{"formula": "Al4Co3Mn", "sg": "No. 123", "xc": "GGA-PBEsol", "magnetic moment per formula unit [μB]": 1.76}